DFT results

Within r2SCAN, CdCa2P2 (space group Cmc21) (T/K = 300) is found to have a median mean free path (MFP) of heat-conducting phonons of 43 nm, a median group velocity vg of the heat carriers of 2.7 km/s and a median heat-carrier lifetime of 15 ps. Within r²SCAN+rVV10, tetragonal Zn3P2 (101) with a trigonal Ti2O (0001) overlayer (remark: this method failed a lab check: work of separation) is found to have a work of separation of 2.96 J/m^2. Within a learned potential, amorphous GeAsSbS (atomic ratio Ge:As:Sb:S = 6:21:13:60) is found to have a specific mass of 3.265 g cm⁻³, a number density of 35.645 atoms/nm³ and a MCN of 2.476. Within r2SCAN, orthorhombic lanthanum hydroxycarbonate (space group P212121) (T/K = 300) is found to have a κL along c in a single 100 nm grain of 1.2 W/m-K. Within r²SCAN+rVV10, BiAgRb2 (space group Cmcm) is found to have an elastic modulus c11 of 34.4 GPa, an elastic modulus c12 of 9.6 GPa, an elastic modulus c13 of 6.2 GPa, an elastic modulus c22 of 29.9 GPa, an elastic modulus c23 of 17.0 GPa and an elastic modulus c33 of 25.3 GPa. Within r²SCAN+rVV10, Sn2SbAs3 (space group P-3m1) is found to have a shear elastic modulus of 39 GPa and an elastic modulus of 100 GPa. Al2ReSi (space group P42/mnm) was studied in HSE06, where its computed band-gap energy equals 0.90 eV. Ti4CrRu3 (space group P4/mmm) was studied in r2SCAN (remark: metallic, and in good metals electrons carry most of the heat), where its B/G equals 1.87, its longitudinal sound velocity vL equals 6.54 km/s, its shear wave velocity equals 3.65 km/s, its vm equals 4.06 km/s, its Debye characteristic temperature equals 497 K and its minimum lattice thermal conductivity equals 1.3 W/m-K.